Computed values

AgCsF6Zr (P312), Ar(i)^{0}, 27-atom cell, from the pure elements by DFT-r2SCAN → E_f 0.18 eV